Computed values

formula  space group  functional  remark  result
H5IO3  Pc  r2SCAN+D4  -  magnetic moment per formula unit 0.00 μB
AmOCl (americium oxychloride)  P4/nmm  TM  -  total spin moment 6.0 μB/formula unit
Cr4AlB6 MAB phase  -  DFT (r2SCAN)  -  total magnetic moment per formula unit 2.73 μB
Fe4O5  I4/m  hybrid DFT (HSE06)  other calculations of this phase find no net moment  net magnetic moment 18.0 μB per formula unit
NpGa3  Pm-3m  DFT (LDA)  -  net moment 0.00 μB per formula unit
Ni7Cu3  C2/m  DFT (PBEsol)  -  net magnetic moment 3.12 μB/formula unit
Rb2NaMnBr6  I4/m  r2SCAN+U  -  net moment 4.0 μB per formula unit
Mn3CdO4  Pmmm  hybrid DFT (HSE06)  not the ground state  total spin moment per formula unit 15.00 μB